Within r²SCAN, KRu2P2 (I4/mmm, #139) is found to have a unit-cell volume of 202.1 Å³ and a number of atoms in the cell of 10.

Y3PdNiCuAl3 (P-6, #174) was studied in optB86b-vdW, where its unit-cell volume (9 atoms) equals 169.7 Å³ and its volume per atom equals 18.85 Å³.